DFT results

Formula & Symmetry & Method & Result \\
\hline
BaNi₆Ga₄ & P-6m2 & r2SCAN & mean Bader basin volume (Ba) 22.0 Å³; mean Bader basin volume (Ni) 13.6 Å³; mean Bader basin volume (Ga) 14.0 Å³ \\
LuPd₃ & Pm-3m & r2SCAN & mean Bader basin volume (Lu) 12.8 Å³; mean Bader basin volume (Pd) 17.9 Å³ \\
BaSrCu2As4 & Amm2 & r2SCAN & mean Bader basin volume (Ba) 25.1 Å³; mean Bader basin volume (Sr) 19.1 Å³; mean Bader basin volume (Cu) 14.6 Å³; mean Bader basin volume (As) 25.7 Å³ \\
SrS₂O₇ & P-1 & r2SCAN & mean Bader basin volume (Sr) 18.1 Å³; mean Bader basin volume (S) 3.8 Å³; mean Bader basin volume (O) 18.2 Å³ \\
Ru2I5Br & Amm2 & r2SCAN+rVV10 & mean Bader basin volume (Ru) 15.4 Å³; mean Bader basin volume (I) 38.6 Å³; mean Bader basin volume (Br) 31.9 Å³ \\
Na2Cr2TaSe6 & C2/m & r2SCAN & mean Bader basin volume (Na) 9.7 Å³; mean Bader basin volume (Cr) 10.9 Å³; mean Bader basin volume (Ta) 14.1 Å³; mean Bader basin volume (Se) 32.6 Å³ \\
Li₂MnAlO₄ & P2₁/c & r2SCAN+U & mean Bader basin volume (Li) 2.9 Å³; mean Bader basin volume (Mn) 9.0 Å³; mean Bader basin volume (Al) 3.4 Å³; mean Bader basin volume (O) 15.1 Å³ \\
Ba₅Sn₂As₆ & Pbam & r2SCAN+rVV10 & mean Bader basin volume (Ba) 28.4 Å³; mean Bader basin volume (Sn) 25.5 Å³; mean Bader basin volume (As) 38.3 Å³ \\
CsSrGaF₆ & P312 & r2SCAN & mean Bader basin volume (Cs) 38.3 Å³; mean Bader basin volume (Sr) 18.1 Å³; mean Bader basin volume (Ga) 6.5 Å³; mean Bader basin volume (F) 17.3 Å³ \\
Mg₂PdAl₃ & P6₃/mmc & r2SCAN & mean Bader basin volume (Mg) 6.4 Å³; mean Bader basin volume (Pd) 35.4 Å³; mean Bader basin volume (Al) 18.1 Å³ \\
Ta₂NiP & P2₁/m & r2SCAN & mean Bader basin volume (Ta) 14.1 Å³; mean Bader basin volume (Ni) 13.0 Å³; mean Bader basin volume (P) 15.8 Å³ \\
Ni₅SnAs & P4/mmm & r2SCAN & mean Bader basin volume (Ni) 11.9 Å³; mean Bader basin volume (Sn) 15.3 Å³; mean Bader basin volume (As) 14.8 Å³ \\